Computed values

Calculations on Na3LiTe2 (P-4m2) with PBEsol yield a zero-frequency electronic refractive index (directional average) of 2.123 and a birefringence (ne − no) of -0.002.
With PBEsol, we obtain for RbY2TlS4 (P-6m2) a zero-frequency electronic refractive index (directional average) of 2.473 and a birefringence (ne − no) of -0.135.